spinel In2MgSe4 was studied in MACE-MPA-0 (machine-learned potential), where its conventional cell volume equals 1491 Å³ and its number of atoms in the cell equals 56.